DFT results

Sc5Te8 (C2/m)
functional: r2SCAN+rVV10
magnetic moment: 0.00 μB/formula unit

beta-HfMo2O8 (C2/c)
functional: hybrid DFT (HSE06)
total spin moment: 0.00 μB per formula unit

Ba2Al2Se5 (C2/c)
functional: r2SCAN+rVV10
magnetic moment: 0.00 μB/formula unit

Ti4MoCu3 (P4/mmm)
functional: hybrid DFT (HSE06)
remark: other calculations of this phase find no net moment
net moment per formula unit: 2.43 μB

MgCr3VS8 (R3m)
functional: DFT (r2SCAN)
net moment per formula unit: 9.00 μB

CaZn2P2 (P-3m1)
functional: r2SCAN+rVV10
M_tot: 0.00 μB per formula unit

Cr2CoTl (Fm-3m)
functional: optB86b-vdW
remark: another spin order may be lower
magnetic moment: 7.13 μB/formula unit

LaTh2As3 (C2/m)
functional: r2SCAN+rVV10
total magnetic moment: 0.00 μB per formula unit

Ga3Se4 (Pnma)
functional: r2SCAN+rVV10
total spin moment per formula unit: 0.00 μB

Eu5Bi3 (P63/mcm)
functional: r2SCAN+rVV10
total magnetic moment per formula unit: 36.0 μB

NiRh4Ga3 (Pmmm)
functional: DFT (r2SCAN)
magnetic moment: 1.70 μB per formula unit

Hf4Ta2O13 (P-1)
functional: hybrid DFT (HSE06)
magnetic moment per formula unit: 0.00 μB